Y₃Pt₂AgIn₃ [#189]
functional: DFT-r2SCAN
cell volume (Z = 1): 198.2 Å³

Cr₃Se₄ [#148]
functional: DFT-r2SCAN
cell volume V (hexagonal axes, Z = 6): 797.1 Å³
volume per atom: 18.98 Å³

BaMgS₂ [#62]
functional: DFT-PBEsol
unit cell volume (Z = 4): 405.3 Å³

U₆Fe₁₆Si₇C [#225]
functional: DFT-r2SCAN
cell volume V (120 atoms): 1688 Å³

Ba2ZnWO6 [Fm-3m]
functional: MACE-MPA-0 (machine-learned potential)
conventional cell volume: 563.2 Å³
number of atoms in the cell: 40

Ti3GeO8 [C222]
functional: DFT-r2SCAN
volume of the conventional unit cell: 268.3 Å³
number of atoms in the cell: 24
volume per atom: 11.18 Å³

KCu₂Te₂ [#139]
functional: DFT-r2SCAN
unit cell volume: 258.1 Å³
number of atoms in the cell: 10
volume per atom: 25.81 Å³

Li2Mg(CO3)2 [R-3]
functional: r²SCAN+rVV10
volume of the unit cell (hexagonal axes, 33 atoms): 294.0 Å³
volume per atom: 8.910 Å³